First-principles data

[r2SCAN] AgAu5 (P4/mmm): conventional cell volume (6 atoms) = 104.9 Å³